DFT results

rock-salt tantalum monocarbide by PBE0 => volume of the unit cell 88.00 Å³, number of formula units Z 4
B2 MoTa by MS2 => unit cell volume 32.87 Å³, number of atoms in the cell 2, volume per atom 16.43 Å³
Ba2HgS5 in Pnma by DFT-PBEsol => conventional cell volume (Z = 4) 854.4 Å³
B2Co2La in #139 by PET-MAD-S 1.6 (machine-learned potential) => conventional cell volume (Z = 2) 131.1 Å³
Ba6Fe8S15 in #87 by r2SCAN+rVV10 => unit-cell volume (Z = 2) 1326 Å³
Zr4PtCu in P4/mmm by DFT-r2SCAN => unit cell volume 118.5 Å³, number of formula units Z 1
Br5Ca2I3Sr2 in #8 by DFT (LDA) => cell volume V 836.0 Å³, number of formula units Z 2
Zr2GeSiO8 in Pmmm by DFT-PBE => unit cell volume (12 atoms) 134.5 Å³, volume per atom 11.20 Å³
Pb5SSe3Te in I4mm by r2SCAN+SOC => volume of the conventional unit cell (20 atoms) 607.7 Å³
Cs2ZnBrCl3 in P21/m by HSEsol => unit cell volume (14 atoms) 490.3 Å³
Ba5OSb2Se in #123 by SevenNet-0 (machine-learned potential) => volume of the unit cell (9 atoms) 347.2 Å³
heptachromium tricarbide in #62 by revPBE => volume of the unit cell 380.0 Å³, number of formula units Z 4
Mn2SbTe in #187 by DFT-r2SCAN => cell volume 93.60 Å³, number of atoms in the cell 4
LaRuSi3 in I4mm by DFT-r2SCAN => cell volume 181.2 Å³, number of atoms in the cell 10, volume per atom 18.12 Å³
Ge2NiY in #63 by DFT-r2SCAN => cell volume V (Z = 4) 281.4 Å³
chalcopyrite silver aluminium telluride by PBE+D3 => unit cell volume 492.5 Å³, number of formula units Z 4, volume per atom 30.78 Å³